Computed values

According to r2SCAN, Cu₂Pd₂ZrHf₂As₄ (space group Pm) has an energy above hull (E_hull) of 73 meV/atom, an atomization energy per atom of 4.88 eV atom⁻¹, an electronic DOS g(E_F) of 0.37 per eV per atom, a bare Sommerfeld coefficient of 9.5 mJ/(mol K²), a ρ of 9.37 g/cm3 and an energy of formation including the spin-orbit interaction of -0.706 eV atom⁻¹.

According to r2SCAN, Sn₈Mg₈La₅ (space group C2/m) has an energy above hull (E_hull) of 1 meV/atom, an atomization energy per atom of 3.47 eV atom⁻¹, an electronic DOS g(E_F) of 0.32 per eV per atom, a bare Sommerfeld coefficient of 15.8 mJ/(mol K²), a ρ of 5.13 g/cm3 and an energy of formation including the spin-orbit interaction of -0.640 eV atom⁻¹.

At the r2SCAN level, Pr5NiPb3 (space group P63/mcm) shows an energy above hull (E_hull) of 38 meV/atom, an electronic DOS g(E_F) of 0.78 per eV per atom, a bare Sommerfeld coefficient of 16.47 mJ/(mol K²), a ρ of 8.31 g/cm3, a total magnetic moment μ_tot excluding 4f electrons of 0.70 μB per formula unit and an energy of formation including the spin-orbit interaction of -0.646 eV atom⁻¹.

At the r2SCAN level, CmPtAs (space group P-6m2) shows an energy above hull (E_hull) of 10 meV/atom, an atomization energy per atom of 5.38 eV atom⁻¹, an electronic DOS g(E_F) of 0.26 per eV per atom, a bare Sommerfeld coefficient of 0.73 ×10⁻⁴ k_B/K per atom, a ρ of 13.53 g/cm3 and a total moment μ_tot of 7.13 μB per formula unit.